Simulation summary

Within r2SCAN, the Ca-Mg-Pd compound CaMg8Pd4 (I4/mmm) is found to have a states at the Fermi level per eV per atom of its element (Ca 3d) of 0.67 and a states at the Fermi level per eV per atom of its element (Pd 4d) of 0.12.

Within r2SCAN, the Y-Ru-In compound Y2RuIn (P4/mmm) is found to have a states at the Fermi level per eV per atom of its element (Y 4d) of 0.36, a states at the Fermi level per eV per atom of its element (Ru 4d) of 0.32, a states at the Fermi level per eV per atom of its element (In 5s) of 0.019 and a states at the Fermi level per eV per atom of its element (In 5p) of 0.40.

Within r2SCAN, Sc4AuPSe2 (P2/m) is found to have a states at the Fermi level per eV per atom of its element (Sc 3d) of 0.85, a states at the Fermi level per eV per atom of its element (Au 5d) of 0.052, a states at the Fermi level per eV per atom of its element (P 3p) of 0.066 and a states at the Fermi level per eV per atom of its element (Se 4p) of 0.071.

Within r2SCAN, the Sc-Hf-Zr compound ScHfZr2 (R3m) is found to have a states at the Fermi level per eV per atom of its element (Sc 3d) of 0.76, a states at the Fermi level per eV per atom of its element (Hf 5d) of 0.81 and a states at the Fermi level per eV per atom of its element (Zr 4d) of 1.10.

Zr6Cr7 (C2/m) was studied in r2SCAN, where its states at the Fermi level per eV per atom of its element (Zr 4d) equals 0.93 and its states at the Fermi level per eV per atom of its element (Cr 3d) equals 0.59.

Mg2Pd4AuSb (R-3m) was studied in r2SCAN, where its states at the Fermi level per eV per atom of its element (Pd 4d) equals 0.26, its states at the Fermi level per eV per atom of its element (Au 5d) equals 0.081, its states at the Fermi level per eV per atom of its element (Sb 5s) equals 0.070 and its states at the Fermi level per eV per atom of its element (Sb 5p) equals 0.65.

Within r2SCAN, hafnium titanium palladium arsenide (HfTi2Pd4As4) (Pm) is found to have a states at the Fermi level per eV per atom of its element (Hf 5d) of 0.14, a states at the Fermi level per eV per atom of its element (Ti 3d) of 0.39, a states at the Fermi level per eV per atom of its element (Pd 4d) of 0.072, a states at the Fermi level per eV per atom of its element (As 4s) of 0.004 and a states at the Fermi level per eV per atom of its element (As 4p) of 0.072.

lanthanum platinum copper silicide (LaPtCuSi2) (I-4m2) was studied in r2SCAN, where its states at the Fermi level per eV per atom of its element (La 5d) equals 0.51, its states at the Fermi level per eV per atom of its element (La 4f) equals 0.080, its states at the Fermi level per eV per atom of its element (Pt 5d) equals 0.27, its states at the Fermi level per eV per atom of its element (Cu 3d) equals 0.13 and its states at the Fermi level per eV per atom of its element (Si 3p) equals 0.29.

Sc5Ir6Zn (Immm) was studied in r2SCAN, where its states at the Fermi level per eV per atom of its element (Sc 3d) equals 0.28, its states at the Fermi level per eV per atom of its element (Ir 5d) equals 0.16 and its states at the Fermi level per eV per atom of its element (Zn 3d) equals 0.013.

Within r2SCAN, Sr2LaSi6 (P6/mmm) is found to have a states at the Fermi level per eV per atom of its element (Sr 4d) of 0.33, a states at the Fermi level per eV per atom of its element (La 5d) of 0.44, a states at the Fermi level per eV per atom of its element (La 4f) of 0.21 and a states at the Fermi level per eV per atom of its element (Si 3p) of 0.34.

the Pd-Bi compound Pd7Bi (Fm-3m) was studied in r2SCAN, where its states at the Fermi level per eV per atom of its element (Pd 4d) equals 1.23, its states at the Fermi level per eV per atom of its element (Bi 6s) equals 0.067 and its states at the Fermi level per eV per atom of its element (Bi 6p) equals 0.25.

Within r2SCAN, tantalum zinc nitride (Ta3Zn2N) (P4_132) is found to have a states at the Fermi level per eV per atom of its element (Ta 5d) of 0.26, a states at the Fermi level per eV per atom of its element (Zn 3d) of 0.010 and a states at the Fermi level per eV per atom of its element (N 2p) of 0.036.

Within r2SCAN, the Sc-Ag-Al compound Sc2AgAl3 (P-6m2) is found to have a states at the Fermi level per eV per atom of its element (Sc 3d) of 1.05, a states at the Fermi level per eV per atom of its element (Ag 4d) of 0.092 and a states at the Fermi level per eV per atom of its element (Al 3p) of 0.30.

Within r2SCAN, yttrium silicide (Y2Si) (Pnma) is found to have a states at the Fermi level per eV per atom of its element (Y 4d) of 0.46 and a states at the Fermi level per eV per atom of its element (Si 3p) of 0.089.

the Mg-Pd-Pt compound MgPd2Pt4 (C2/m) was studied in r2SCAN, where its states at the Fermi level per eV per atom of its element (Pd 4d) equals 1.22 and its states at the Fermi level per eV per atom of its element (Pt 5d) equals 1.19.

Within r2SCAN, the Pt-Ag-Au compound PtAg2Au4 (C2/m) is found to have a states at the Fermi level per eV per atom of its element (Pt 5d) of 0.48, a states at the Fermi level per eV per atom of its element (Ag 4d) of 0.038 and a states at the Fermi level per eV per atom of its element (Au 5d) of 0.093.

Within r2SCAN, Ca6Ag2Ga (Fmmm) is found to have a states at the Fermi level per eV per atom of its element (Ca 3d) of 0.47, a states at the Fermi level per eV per atom of its element (Ag 4d) of 0.028, a states at the Fermi level per eV per atom of its element (Ga 4s) of 0.026 and a states at the Fermi level per eV per atom of its element (Ga 4p) of 0.57.

zirconium copper silicide (ZrCu4Si2) (P4_2/mnm) was studied in r2SCAN, where its states at the Fermi level per eV per atom of its element (Zr 4d) equals 0.89, its states at the Fermi level per eV per atom of its element (Cu 3d) equals 0.11 and its states at the Fermi level per eV per atom of its element (Si 3p) equals 0.31.

the Mg-Ni-Sn compound MgNi2Sn2 (Pmmn) was studied in r2SCAN, where its states at the Fermi level per eV per atom of its element (Ni 3d) equals 0.45, its states at the Fermi level per eV per atom of its element (Sn 5s) equals 0.063 and its states at the Fermi level per eV per atom of its element (Sn 5p) equals 0.32.

Within r2SCAN, Ag3Zn8 (C2/m) is found to have a states at the Fermi level per eV per atom of its element (Ag 4d) of 0.033 and a states at the Fermi level per eV per atom of its element (Zn 3d) of 0.004.

Hg2ReF6 (Cmmm) was studied in r²SCAN+rVV10, where its states at the Fermi level per eV per atom of its element (Hg 5d) equals 0.003, its states at the Fermi level per eV per atom of its element (Re 5d) equals 0.70 and its states at the Fermi level per eV per atom of its element (F 2p) equals 0.070.

Within r2SCAN, ZrPt2Zn3 (P6/mmm) is found to have a states at the Fermi level per eV per atom of its element (Zr 4d) of 1.22, a states at the Fermi level per eV per atom of its element (Pt 5d) of 0.22 and a states at the Fermi level per eV per atom of its element (Zn 3d) of 0.015.

Within r2SCAN, LiNd4Ge4 (Pnma) is found to have a states at the Fermi level per eV per atom of its element (Nd 5d) of 0.72, a states at the Fermi level per eV per atom of its element (Ge 4s) of 0.006 and a states at the Fermi level per eV per atom of its element (Ge 4p) of 0.14.

Within r2SCAN, the Zr-Rh-Ir-Al compound ZrRhIrAl (F-43m) is found to have a states at the Fermi level per eV per atom of its element (Zr 4d) of 0.41, a states at the Fermi level per eV per atom of its element (Rh 4d) of 1.07, a states at the Fermi level per eV per atom of its element (Ir 5d) of 0.60 and a states at the Fermi level per eV per atom of its element (Al 3p) of 0.27.